{"formula": "V₆GaAl₂", "sg": "#2", "xc": "r2SCAN meta-GGA", "volume [Å³ per atom]": 14}
{"formula": "RuInSn₂", "sg": "#63", "xc": "r2SCAN meta-GGA", "volume [Å³ per atom]": 21}
{"formula": "FrPtP", "sg": "#14", "xc": "r²SCAN+rVV10", "volume [Å³ per atom]": 29}
{"formula": "Hf₄Ti₂C₂N₃", "sg": "#12", "xc": "GGA-PBEsol", "volume [Å³ per atom]": 12}
{"formula": "La₂Sc₄Si₃O₂", "sg": "#139", "xc": "r2SCAN meta-GGA", "volume [Å³ per atom]": 20}
{"formula": "Ba₂PbSn₂O₇", "sg": "#139", "case": "pressurized to 10 GPa", "xc": "r2SCAN meta-GGA", "volume [Å³ per atom]": 14}
{"formula": "Nb₂Ni₄Al₃Ge₃", "sg": "#139", "xc": "GGA-PBEsol", "volume [Å³ per atom]": 13}
{"formula": "Sc₃Cu₃SeS₅", "sg": "#157", "xc": "r2SCAN meta-GGA", "volume [Å³ per atom]": 19}
{"formula": "CaLaRh", "sg": "#166", "xc": "r²SCAN+rVV10", "volume [Å³ per atom]": 31}
{"formula": "Mg₂ZnAs₂", "sg": "#156", "case": "(0001)-plane biaxial strain: -0.75%", "xc": "GGA-PBEsol", "volume [Å³ per atom]": 20}
{"formula": "V5NiPt4", "sg": "P4/mmm", "xc": "r2SCAN meta-GGA", "volume [Å³ per atom]": 14}
{"formula": "CaMg₃Te₄", "sg": "#215", "xc": "PET-OMat-S (machine-learned potential)", "volume [Å³ per atom]": 37}
{"formula": "Ni₃AuAs₈", "sg": "#148", "xc": "r2SCAN meta-GGA", "volume [Å³ per atom]": 17}
{"formula": "SrH₂S₂", "sg": "#164", "xc": "r²SCAN+rVV10", "volume [Å³ per atom]": 22}
{"formula": "Ti₃Ir₂NiSi₃", "sg": "#189", "xc": "r2SCAN meta-GGA", "volume [Å³ per atom]": 14}
{"formula": "SnC5Si2", "sg": "I-4", "xc": "GGA-PBEsol", "volume [Å³ per atom]": 10}